{"formula": "Sr2MnTiO6", "sg": "Fm-3m", "xc": "r2SCAN+U", "stiffness coefficient c11 [GPa]": 350, "stiffness coefficient c12 [GPa]": 109, "stiffness coefficient c44 [GPa]": 129}
{"formula": "C10H14Cl2CoN2O2", "sg": "#2", "xc": "r2SCAN+rVV10", "stiffness coefficient c44 [GPa]": 5.9, "stiffness coefficient c55 [GPa]": 9.0, "stiffness coefficient c66 [GPa]": 7.2, "stiffness coefficient c14 [GPa]": 1.0, "stiffness coefficient c15 [GPa]": -2.8, "stiffness coefficient c16 [GPa]": 0.4}
{"formula": "MoSBr", "sg": "#216", "xc": "DFT (r2SCAN)", "stiffness coefficient c11 [GPa]": 95.4, "stiffness coefficient c12 [GPa]": 39.9, "stiffness coefficient c44 [GPa]": 44.0}
{"formula": "ErOsB2", "sg": "#62", "xc": "DFT (r2SCAN)", "stiffness coefficient c44 [GPa]": 180, "stiffness coefficient c55 [GPa]": 158, "stiffness coefficient c66 [GPa]": 107}
{"formula": "Zn2Ge2AsP3", "sg": "C2", "xc": "DFT (r2SCAN)", "stiffness coefficient c11 [GPa]": 150, "stiffness coefficient c12 [GPa]": 56.6, "stiffness coefficient c13 [GPa]": 36.5, "stiffness coefficient c22 [GPa]": 129, "stiffness coefficient c23 [GPa]": 55.9, "stiffness coefficient c33 [GPa]": 149}
{"formula": "ordered Hf0.5Zr0.5Pd", "sg": "#38", "xc": "DFT (r2SCAN)", "stiffness coefficient c11 [GPa]": 229, "stiffness coefficient c12 [GPa]": 141, "stiffness coefficient c13 [GPa]": 132, "stiffness coefficient c22 [GPa]": 175, "stiffness coefficient c23 [GPa]": 106, "stiffness coefficient c33 [GPa]": 241}
{"formula": "C13H15NO4", "sg": "P-1", "xc": "r2SCAN+rVV10", "stiffness coefficient c45 [GPa]": 1.9, "stiffness coefficient c46 [GPa]": 0.7, "stiffness coefficient c56 [GPa]": -1.9}
{"formula": "KLi4NbO5", "sg": "#2", "xc": "DFT (r2SCAN)", "stiffness coefficient c44 [GPa]": 34.4, "stiffness coefficient c55 [GPa]": 46.8, "stiffness coefficient c66 [GPa]": 49.2, "stiffness coefficient c14 [GPa]": 0.9, "stiffness coefficient c15 [GPa]": -2.4, "stiffness coefficient c16 [GPa]": 0.2}
{"formula": "Y2Se", "sg": "#63", "xc": "r2SCAN+rVV10", "stiffness coefficient c11 [GPa]": 121, "stiffness coefficient c12 [GPa]": 52.8, "stiffness coefficient c13 [GPa]": 18.5, "stiffness coefficient c22 [GPa]": 121, "stiffness coefficient c23 [GPa]": 29.4, "stiffness coefficient c33 [GPa]": 128}
{"formula": "V2MoTe6", "sg": "#12", "xc": "r2SCAN+rVV10", "stiffness coefficient c11 [GPa]": 44.5, "stiffness coefficient c12 [GPa]": 23.7, "stiffness coefficient c13 [GPa]": 17.4, "stiffness coefficient c22 [GPa]": 84.7, "stiffness coefficient c23 [GPa]": 12.4, "stiffness coefficient c33 [GPa]": 78.2}
{"formula": "Ta3C2", "sg": "R-3m", "xc": "DFT (r2SCAN)", "stiffness coefficient c11 [GPa]": 546, "stiffness coefficient c12 [GPa]": 136, "stiffness coefficient c13 [GPa]": 184, "stiffness coefficient c33 [GPa]": 529, "stiffness coefficient c44 [GPa]": 169, "stiffness coefficient c14 [GPa]": -43.5}
{"formula": "ordered ZnSn0.5Si0.5As2", "sg": "#82", "xc": "DFT (r2SCAN)", "stiffness coefficient c16 [GPa]": -0.8}